First-principles data

ordered TiS0.5Se1.5 (space group P3m1, No. 156) was studied in PBE+D3(BJ), where its unit cell volume equals 119.1 Å³ and its number of atoms in the cell equals 6.
niobium cobalt carbide (NbCoC2) (space group P4/mmm, No. 123) was studied in DFT-r2SCAN, where its unit cell volume equals 39.86 Å³ and its number of atoms in the cell equals 4.
Within DFT-r2SCAN, scandium cobalt boride (ScCo3B2) (space group P6/mmm, No. 191) is found to have a unit cell volume of 60.14 Å³, a number of atoms in the cell of 6 and a volume per atom of 10.02 Å³.
Hf3PtS7Te (space group R3m) was studied in MACE-MPA-0 (machine-learned potential), where its unit cell volume (hexagonal axes, Z = 3) equals 833.8 Å³.
Within SOGGA11, cerium manganese germanide (CeMnGe) (space group P4/nmm, No. 129) is found to have a unit cell volume (Z = 2) of 117.9 Å³ and a volume per atom of 19.65 Å³.
Within rMS-RPBEl, the Au-In-Bi compound Au2In2Bi (space group P-3m1, No. 164) is found to have a unit cell volume of 124.8 Å³ and a number of atoms in the cell of 5.
Hf9Zr (space group P-6m2) was studied in AM05, where its unit cell volume equals 217.6 Å³ and its number of formula units Z equals 1.
ordered NbAl0.5Ga0.5 (space group C2/c, No. 15) was studied in MACE-MPA-0 (machine-learned potential), where its unit cell volume equals 267.3 Å³, its number of atoms in the cell equals 16 and its volume per atom equals 16.70 Å³.
Within CHGNet 0.3.0 (machine-learned potential), Sn (space group Cmce) (remark: doubtful: it relaxed to a cell whose proportions differ from the given one's by over 8%) is found to have a unit cell volume (16 atoms) of 457.7 Å³.
Within DFT-HSE06, ordered Cd0.5Hg0.25Zn0.25Se (space group Pmm2, No. 25) is found to have a unit cell volume of 220.2 Å³, a number of atoms in the cell of 8 and a volume per atom of 27.52 Å³.
YGe2 (space group I41/amd) was studied in DFT-r2SCAN, where its unit cell volume (Z = 4) equals 259.7 Å³.
K2PdH4 (space group I4/mmm) was studied in PET-MAD-S 1.6 (machine-learned potential), where its unit cell volume equals 258.8 Å³ and its number of formula units Z equals 2.
Within r²SCAN+rVV10, BaSr(CO3)2 (space group R3m, No. 160) is found to have a unit cell volume (hexagonal axes) of 407.7 Å³ and a number of formula units Z of 3.
Within r²SCAN+U, barium niobium molybdenum oxide (Ba2NbMoO6) (space group Fm-3m, No. 225) is found to have a unit cell volume (Z = 4) of 557.2 Å³.
Y2Re2CSi2 (space group C2/m, No. 12) was studied in PET-OMat-S (machine-learned potential), where its unit cell volume (Z = 2) equals 241.4 Å³.
GdYH2O2 (space group I-42d, No. 122) was studied in DFT-r2SCAN, where its unit cell volume equals 301.4 Å³ and its number of atoms in the cell equals 24.
Within DFT-PBEsol, Cd2OTe (space group I-42d, No. 122) is found to have a unit cell volume (Z = 4) of 370.2 Å³.
Within DFT (LDA), CaFe2PAs (space group I4mm) is found to have a unit cell volume (Z = 2) of 144.2 Å³.
bixbyite In2O3 (space group Ia-3) was studied in optB88-vdW, where its unit cell volume (Z = 16) equals 1076 Å³ and its volume per atom equals 13.45 Å³.
Within DFT-PBE, CsCr5Te2S6 (space group C2/m) is found to have a unit cell volume of 591.9 Å³, a number of formula units Z of 2 and a volume per atom of 21.14 Å³.
Within DFT-r2SCAN, the Rh-Cu-Ga compound Rh2CuGa4 (space group R3m, No. 160) is found to have a unit cell volume (hexagonal axes) of 308.9 Å³ and a number of formula units Z of 3.
Within DFT-r2SCAN, MgIrB4 (space group Pbam) is found to have a unit cell volume of 227.5 Å³ and a number of atoms in the cell of 24.
the Ba-Pt-Au-In compound BaPtAuIn (space group R3m, No. 160) was studied in r²SCAN-L, where its unit cell volume (hexagonal axes, 12 atoms) equals 324.0 Å³.
Within DFT-PBEsol, Mg2TeS (space group Cm) is found to have a unit cell volume of 438.0 Å³, a number of formula units Z of 4 and a volume per atom of 27.38 Å³.